DFT results

| compound | space group | system | theory | remark | result |
|---|---|---|---|---|---|
| Sr2CaZn | I4/mmm, no. 139 | - | r²SCAN | - | electron population outside the atomic regions per formula unit 0.05 |
| AgPtAsS2 | Cmc21 | - | HSE06 | - | computed electronic band gap 0.71 eV |
| MgInVCl6 | C2, no. 5 | - | r²SCAN+U+rVV10 | - | mean Mg Bader volume 5.4 Å3; mean In Bader volume 30.2 Å3; mean V Bader volume 9.4 Å3; mean Cl Bader volume 31.0 Å3 |
| Ba2SrO3 | Fddd, no. 70 | - | r²SCAN with spin–orbit coupling | - | VB spin splitting 0.00 meV; coefficient α of the SOC-induced valence-band spin splitting 0.00 eV Å; conduction-band spin splitting 0.00 meV; conduction band spin splitting parameter αc 0.00 eV Å |
| Nb5CN4 | R-3m, no. 166 | - | SevenNet-0 (machine-learned potential) | - | c44 76.66 GPa; isotropic Poisson ratio (VRH) 0.394; speed of sound (longitudinal, polycrystalline) 6.554 km/s; vt (polycrystal) 2.743 km/s; Debye temperature ΘD from the average sound velocity 413.5 K |
| CuSiP2 | I-42d, no. 122 | - | r²SCAN | - | T_vis of a 10 nm film 81 %; width of the photon-energy range with hyperbolic dispersion 0.00 eV; ⟨ε2^inter⟩ (800–2500 nm) 12 |
| CuInSn | R-3m | - | PBEsol | without LO-TO splitting | ω_max(Γ) 160 cm-1 |
| Li2SO4 | Cmcm | - | r²SCAN | - | n(S 3p) per atom summed over filled states 1.2; centroid of the occupied S 3p PDOS (E_VBM = 0) -6.31 eV; n(O 2p) per atom summed over filled states 5.0; centroid of the occupied O 2p PDOS (E_VBM = 0) -2.94 eV |
| melt-quenched amorphous InGaZnO4 | - | Nb_In, mean over sites | r²SCAN | the same calculation in HSE06 failed its lab check; a learned potential made the glass; only 1 of 6 sites gave a value | (+2/0) transition level above the valence band 1.91 eV |
| Ca2P2S6 | P21/c, no. 14 | n-type carriers | HSE06 with spin–orbit coupling | - | Seebeck coefficient α for a doping density of 1e+18/cm³ at 600 K -733 μV K⁻¹; Seebeck coefficient α for a doping density of 1e+19/cm³ at 600 K -535 μV K⁻¹; Seebeck coefficient α for a doping density of 1e+20/cm³ at 600 K -339 μV K⁻¹; Seebeck coefficient α for a doping density of 1e+21/cm³ at 600 K -154 μV K⁻¹ |
| BaSrHf3S8 | Cm, no. 8 | - | MACE-MPA-0 (machine-learned potential) | - | Voigt–Reuss–Hill shear modulus 17.08 GPa; Hill Young's modulus EH 46.09 GPa; max. Γ phonon freq. (computed cell) 341.3 cm-1; isotropic Poisson ratio (VRH) 0.349; speed of sound (longitudinal, polycrystalline) 3.887 km/s; vt (polycrystal) 1.872 km/s |
| InAlTe3 | Cc, no. 9 | at 300 K | r²SCAN+rVV10 | - | wavenumber below which modes carry 50% of the heat in a polycrystal with 100 nm grains 31 cm-1; wavenumber below which modes carry 90% of the heat in a polycrystal with 100 nm grains 66 cm-1 |